Calculations on orthorhombic YFeRu (space group Imma) with r2SCAN yield an electronic DOS at the Fermi energy of 0.73 per eV per atom. Calculations on tetragonal Nb$_{5}$Pd$_{2}$ (space group I4/mmm) with r2SCAN yield an electronic DOS at the Fermi energy of 0.88 per eV per atom. With r2SCAN+rVV10, we obtain for trigonal CrV$_{2}$Se$_{4}$S$_{2}$ (space group P3m1) an electronic DOS at the Fermi energy of 0.25 per eV per atom. Calculations on orthorhombic Hf$_{2}$Zr$_{6}$Co$_{3}$Au (space group C222) with r2SCAN yield an electronic DOS at the Fermi energy of 1.03 per eV per atom. Calculations on orthorhombic La$_{5}$Sn$_{2}$Ge (space group Pbam) with r2SCAN yield an electronic DOS at the Fermi energy of 0.52 per eV per atom. With r2SCAN, we obtain for La2C2Bi (space group C2/c) an electronic DOS at the Fermi energy of 0.46 per eV per atom. With r2SCAN, we obtain for monoclinic Cu$_{2}$Au$_{7}$Al$_{2}$ (space group C2/m) an electronic DOS at the Fermi energy of 0.30 per eV per atom. Calculations on Fe2Ni3Ir5 (space group C2/m) with r2SCAN yield an electronic DOS at the Fermi energy of 0.74 per eV per atom.